Computed values

Within PBEsol, tetragonal RhPd₃ in #139 (remark: doubtful) is found to have a ħω_p,c of 5.253 eV.

trigonal Ni₃Ga₂Ge in #164 was studied in r2SCAN (remark: doubtful), where its ħω_p,c equals 5.794 eV.